First-principles data

In experiments on AlP (F-43m), the refractive index is 3 (zincblende, at 500 nm) and the electronic permittivity is 7.5 (sphalerite, derived from refractive index measurements). Calculations on zincblende AlP with r2SCAN shifted to the HSE06 gap yield a refractive index at long wavelengths of 2.71, an electronic permittivity of 7.36, a refractive index at 589 nm of 2.90, an onset of direct absorption at 1 per μm of 4.21 eV, a calculated onset above band gap of 1.92 eV and an onset of direct absorption at 10 per μm of 4.33 eV.

Calculations on YbP2N4 (Cc) with r2SCAN shifted to the HSE06 gap yield a refractive index at long wavelengths of 2.17, an electronic permittivity of 4.69, a refractive index at 589 nm of 2.26, a birefringence at long wavelengths of 0.098, a birefringence at 589 nm of 0.110 and a Abbe number of 12.

With r2SCAN+rVV10 shifted to the HSE06 gap, we obtain for orthorhombic PdTl2I2Br2 (Pmm2) a refractive index at long wavelengths of 2.28, an electronic permittivity of 5.18, a refractive index at 589 nm of 2.47, a birefringence at long wavelengths of 0.277, a birefringence at 589 nm of 0.436 and an onset of direct absorption at 1 per μm of 2.36 eV.

With r2SCAN shifted to the HSE06 gap, we obtain for BaZrSi2O7 (P21/c) a refractive index at long wavelengths of 1.73, an electronic permittivity of 3.00, a refractive index at 589 nm of 1.75, a birefringence at long wavelengths of 0.007, a birefringence at 589 nm of 0.007 and a Abbe number of 54.

With r2SCAN+rVV10 shifted to the HSE06 gap, we obtain for TlAgHgS$_{2}$ (No. 12) a refractive index at long wavelengths of 2.94, an electronic permittivity of 8.62, a refractive index at 589 nm of 3.41, a birefringence at long wavelengths of 0.448, a birefringence at 589 nm of 0.552 and an onset of direct absorption at 1 per μm of 1.33 eV.

With r2SCAN+U shifted to the HSE06 gap, we obtain for CeGdCl3 (C2/m) a refractive index at long wavelengths of 2.76, an electronic permittivity of 7.62, a refractive index at 589 nm of 2.36, a birefringence at long wavelengths of 0.178, a birefringence at 589 nm of 1.419 and an onset of direct absorption at 1 per μm of 1.10 eV.

Calculations on C$_{11}$H$_{15}$ClN$_{2}$O$_{3}$S (No. 2) with r2SCAN+rVV10 shifted to the HSE06 gap yield a refractive index at long wavelengths of 1.73, an electronic permittivity of 2.98, a refractive index at 589 nm of 1.76, a birefringence at long wavelengths of 0.248, a birefringence at 589 nm of 0.297 and a Abbe number of 25.

Calculations on Sr$_{2}$GaTiS$_{5}$ (No. 36) with r2SCAN shifted to the HSE06 gap yield a refractive index at long wavelengths of 2.26, an electronic permittivity of 5.10, a refractive index at 589 nm of 2.36, a birefringence at long wavelengths of 0.096, a birefringence at 589 nm of 0.164 and an onset of direct absorption at 1 per μm of 2.46 eV.

With r2SCAN+rVV10 shifted to the HSE06 gap, we obtain for Pu$_{2}$NI$_{3}$ (No. 12) a refractive index at long wavelengths of 2.59, an electronic permittivity of 6.73, a refractive index at 589 nm of 2.50, a birefringence at long wavelengths of 0.225, a birefringence at 589 nm of 0.286 and an onset of direct absorption at 1 per μm of 1.40 eV.

With r2SCAN shifted to the HSE06 gap, we obtain for Tl$_{2}$CaF$_{8}$ (No. 12) a refractive index at long wavelengths of 1.56, an electronic permittivity of 2.45, a refractive index at 589 nm of 1.58, a birefringence at long wavelengths of 0.059, a birefringence at 589 nm of 0.062 and a Abbe number of 42.

Calculations on Ba$_{2}$HBr$_{2}$F (No. 115) with r2SCAN+rVV10 shifted to the HSE06 gap yield a refractive index at long wavelengths of 1.85, an electronic permittivity of 3.42, a refractive index at 589 nm of 1.89, a birefringence at long wavelengths of 0.009, a birefringence at 589 nm of 0.009 and a Abbe number of 34.

With r2SCAN shifted to the HSE06 gap, we obtain for SrCaNp$_{2}$O$_{8}$ (No. 13) a refractive index at long wavelengths of 2.22, an electronic permittivity of 4.91, a refractive index at 589 nm of 2.32, a birefringence at long wavelengths of 0.171, a birefringence at 589 nm of 0.204 and a Abbe number of 14.